DFT results

[r2SCAN] K2Cd2PbAs (space group #99): formation energy = -0.37 eV per atom
[HSE06@PBE] In2GaP2As (space group #119): computed band gap = 1.13 eV
[r2SCAN] Li2CaO2 (space group #164): computed band gap = 4.45 eV
[PBE] IrSn (space group #191): density = 12.71 g/cm³, energy above competing phases = 64 meV/atom, cohesive energy = 5.39 eV/atom, states at Fermi level = 0.29 per eV per atom